DFT results

Ta2Nb3Au [Cmmm, orthorhombic] was studied in OFR2, where its density of states N(E) averaged over approximately EF ± 0.2 eV equals 0.954 states/eV per atom. Fe3Cd2B2 [Cmmm, orthorhombic] was studied in PBEsol, where its density of states N(E) averaged over approximately EF ± 0.2 eV equals 0.573 states/eV per atom, its spin polarization ratio near the Fermi energy equals -8.74 % and its largest atomic spin magnetic moment equals 2.624 μ_B. AlZr3 [Pmm2, orthorhombic] was studied in PBEsol, where its density of states N(E) averaged over approximately EF ± 0.2 eV equals 0.988 states/eV per atom, its average electron speed at the Fermi level equals 2.402 10⁵ m/s, its direction-averaged Drude plasma frequency equals 3.192 eV and its directionally averaged resistivity–mean free path product equals 16.02 10⁻¹⁶ Ω m². ZnBi2O6 [C2/m, monoclinic] was studied in r²SCAN, where its density of states N(E) averaged over approximately EF ± 0.2 eV equals 0.105 states/eV per atom. PdInSb [P4/nmm] was studied in r²SCAN, where its density of states N(E) averaged over approximately EF ± 0.2 eV equals 0.398 states/eV per atom, its direction-averaged Drude plasma frequency equals 5.781 eV, its intraband plasma frequency ωp (E ∥ ab) equals 6.333 eV, its directionally averaged resistivity–mean free path product equals 13.02 10⁻¹⁶ Ω m², its basal-plane ρλ equals 10.91 10⁻¹⁶ Ω m² and its c-axis resistivity scaling figure of merit (ρ0λ) equals 21.21 10⁻¹⁶ Ω m². CrTiCN [R3m, rhombohedral] (7.5 GPa) was studied in r²SCAN, where its density of states N(E) averaged over approximately EF ± 0.2 eV equals 0.375 states/eV per atom, its average electron speed at the Fermi level equals 3.773 10⁵ m/s, its spin polarization ratio near the Fermi energy equals 51.09 % and its largest atomic spin magnetic moment equals 2.277 μ_B. Ta [Pm-3n] was studied in HSE06, where its density of states N(E) averaged over approximately EF ± 0.2 eV equals 0.345 states/eV per atom. RuRhGa2 [P4/mmm] (on the lattice of RuRhAl2) was studied in PBEsol, where its density of states N(E) averaged over approximately EF ± 0.2 eV equals 0.355 states/eV per atom and its average electron speed at the Fermi level equals 6.056 10⁵ m/s. Hf2TiS2Se4 [P3m1, trigonal] was studied in LDA, where its density of states N(E) averaged over approximately EF ± 0.2 eV equals 0.155 states/eV per atom. Within PBEsol, CoV [Pm-3m, cubic] (ε = +1% along [110], all other strain components zero) is found to have a density of states N(E) averaged over approximately EF ± 0.2 eV of 1.079 states/eV per atom, an average electron speed at the Fermi level of 2.553 10⁵ m/s, a spin polarization ratio near the Fermi energy of 68.33 %, a largest atomic spin magnetic moment of 1.187 μ_B, a spin-orbit-induced magnetic anisotropy energy (positive for an easy axis) of 0.001 meV atom⁻¹ and a magnetocrystalline anisotropy energy per unit volume (positive values favor an easy axis) of 0.010 MJ/m³. Within PBEsol, Fe2Co [Fmmm, orthorhombic] (remark: doubtful) is found to have a density of states N(E) averaged over approximately EF ± 0.2 eV of 0.789 states/eV per atom. Within PBEsol, ScIrCoIn [F-43m] is found to have a density of states N(E) averaged over approximately EF ± 0.2 eV of 0.398 states/eV per atom, an average electron speed at the Fermi level of 2.987 10⁵ m/s, a GH of 75.45 GPa, an E_VRH of 197.4 GPa, an elastic tensor component C11 of 239.1 GPa and an elastic tensor component C12 of 137.7 GPa. Au4CuIn [P3m1, trigonal] was studied in PBEsol, where its density of states N(E) averaged over approximately EF ± 0.2 eV equals 0.275 states/eV per atom, its direction-averaged Drude plasma frequency equals 6.755 eV, its intraband plasma frequency ωp (E ∥ ab) equals 6.701 eV, its free-carrier plasma energy in the c direction equals 6.861 eV, its directionally averaged resistivity–mean free path product equals 11.46 10⁻¹⁶ Ω m² and its basal-plane ρλ equals 10.92 10⁻¹⁶ Ω m². Ta3Ru2Al (110) [P4/mmm, tetragonal] (film 4.2 angstroms in thickness) was studied in HSE06, where its density of states N(E) averaged over approximately EF ± 0.2 eV equals 0.770 states/eV per atom. Within rVV10, PaRu2In [Fm-3m, cubic] (remark: doubtful: the average over energy may be far from the value at the Fermi level itself, and can even change the other way) is found to have a density of states N(E) averaged over approximately EF ± 0.2 eV of 1.159 states/eV per atom and an average electron speed at the Fermi level of 1.231 10⁵ m/s. Sc2Cu3Ga [R-3m, rhombohedral] was studied in r2SCAN+D3(BJ)-ATM, where its density of states N(E) averaged over approximately EF ± 0.2 eV equals 0.565 states/eV per atom.